First-principles data

Within r²SCAN, Li2ZnSnS4 [Pc] is found to have a vib. free energy (50 K) of 44 meV atom⁻¹, a vib. free energy (100 K) of 41 meV atom⁻¹, a vib. free energy (200 K) of 27 meV atom⁻¹, a vib. free energy (298 K) of 3 meV atom⁻¹, a vib. free energy (600 K) of -111 meV atom⁻¹ and a vib. free energy (1000 K) of -320 meV atom⁻¹.

Pd5Cu5B2 [F-43m] was studied in r²SCAN, where its vib. free energy (50 K) equals 36 meV atom⁻¹, its vib. free energy (100 K) equals 32 meV atom⁻¹, its vib. free energy (200 K) equals 14 meV atom⁻¹, its vib. free energy (298 K) equals -14 meV atom⁻¹, its vib. free energy (600 K) equals -142 meV atom⁻¹ and its vib. free energy (1000 K) equals -371 meV atom⁻¹.